{"formula": "SrCd2Bi2", "sg": "C2/m", "case": "with the lattice vectors of SrZn2Bi2", "xc": "GGA-PBEsol", "density of electronic states g(E) within roughly 0.2 eV on either side of the Fermi level [states/eV per atom]": 0.027}